Within r2SCAN+rVV10 with HSE06 band edges, a Te(10-10) (P3₁21)/As₂Te₃(201) (C2/m) heterostructure is found to have a ΔEv (Te relative to As₂Te₃) of 0.360 eV and a ΔEc (Te relative to As₂Te₃) of 0.106 eV. Within r2SCAN+rVV10 with HSE06 band edges, an InAs(110) (F-43m)/BaZrO₃(110) (Pm-3m) heterostructure is found to have a ΔEv (InAs relative to BaZrO₃) of 3.17 eV and a ΔEc (InAs relative to BaZrO₃) of -1.21 eV. Within r2SCAN+rVV10, a CdZnTe₂(001) (P-4m2) [zincblende (100)]/CdSe(100) (F-43m) heterostructure, lattice match 3 (remark: not checked against measurements) is found to have a ΔEv (CdZnTe₂ relative to CdSe) of 0.74 eV and a ΔEc (CdZnTe₂ relative to CdSe) of 0.94 eV. a TaRuSb(110) (F-43m)/BiAlO₃(11-20) (R3c) heterostructure was studied in r2SCAN+rVV10 with HSE06 band edges, where its ΔEv (TaRuSb relative to BiAlO₃) equals 2.23 eV. Within r2SCAN+rVV10 with HSE06 band edges, a Zn₃P₂(001) (P4₂/nmc)/PdS₂(001) (Pbca) heterostructure is found to have a ΔEv (Zn₃P₂ relative to PdS₂) of 0.43 eV and a ΔEc (Zn₃P₂ relative to PdS₂) of 0.69 eV. an YN(100) (Fm-3m)/InP(110) (F-43m) heterostructure was studied in r2SCAN+rVV10 with HSE06 band edges, where its ΔEv (YN relative to InP) equals -0.198 eV and its ΔEc (YN relative to InP) equals -0.516 eV. I4/mmm Sm2O2Te(103) on P-4m2 AlInAs2(100) [zincblende (110)] was studied in r2SCAN+rVV10 with HSE06 band edges (remark: 4f levels left out), where its ΔEv (Sm₂O₂Te relative to AlInAs₂) equals -0.83 eV and its ΔEc (Sm₂O₂Te relative to AlInAs₂) equals -0.20 eV. Within r2SCAN+rVV10 with HSE06 band edges, a SnSe(100) (Pnma)/Al₂O₃(0001) (R-3c) heterostructure is found to have a ΔEv (SnSe relative to Al₂O₃) of 3.56 eV and a ΔEc (SnSe relative to Al₂O₃) of -3.65 eV. Within r2SCAN+rVV10 with dielectric-dependent hybrid r2SCAN band edges, a CuInSe₂(103) (I-42d)/CuGaSe₂(103) (I-42d) heterostructure, lattice match 3 (remark: not checked against measurements) is found to have a ΔEv (CuInSe₂ relative to CuGaSe₂) of -0.05 eV and a ΔEc (CuInSe₂ relative to CuGaSe₂) of -0.60 eV. a CdSe(11-20) (P6₃mc)/Lu₂O₃(100) (Ia-3) heterostructure was studied in r2SCAN+rVV10 with HSE06 band edges, where its ΔEv (CdSe relative to Lu₂O₃) equals 1.24 eV and its ΔEc (CdSe relative to Lu₂O₃) equals -3.02 eV. an YFeO₃(100) (Pnma)/Cu₃TaS₄(110) (P-43m) heterostructure was studied in r2SCAN+rVV10 with HSE06 band edges, where its ΔEv (YFeO₃ relative to Cu₃TaS₄) equals -1.54 eV and its ΔEc (YFeO₃ relative to Cu₃TaS₄) equals -0.752 eV. a SrTiO₃(110) (Pm-3m)/ZnAl₂O₄(110) (Fd-3m) heterostructure was studied in r2SCAN+rVV10 with HSE06 band edges, where its ΔEv (SrTiO₃ relative to ZnAl₂O₄) equals 0.39 eV and its ΔEc (SrTiO₃ relative to ZnAl₂O₄) equals -2.31 eV. Within r2SCAN+rVV10, an AlInP₂(100) (P-4m2) [zincblende (110)]/ZnSe(110) (F-43m) heterostructure (remark: not checked against measurements) is found to have a ΔEv (AlInP₂ relative to ZnSe) of 0.42 eV and a ΔEc (AlInP₂ relative to ZnSe) of 0.45 eV. Within r2SCAN+rVV10 with HSE06 band edges, a GaSe(0001) (P-6m2)/MgSe(100) (Fm-3m) heterostructure is found to have a ΔEv (GaSe relative to MgSe) of 0.0139 eV and a ΔEc (GaSe relative to MgSe) of -0.742 eV. Within r2SCAN+rVV10 with HSE06 band edges, an YFeO₃(100) (Pnma)/C(100) (Fd-3m) heterostructure is found to have a ΔEv (YFeO₃ relative to C) of -1.17 eV and a ΔEc (YFeO₃ relative to C) of -2.85 eV. P-4m2 Ga2AsP(112) [zincblende (110)] on P-4m2 InGaSb2(100) [zincblende (110)] was studied in r2SCAN+rVV10 with HSE06 band edges, where its ΔEv (Ga₂AsP relative to InGaSb₂) equals -0.59 eV and its ΔEc (Ga₂AsP relative to InGaSb₂) equals 1.06 eV.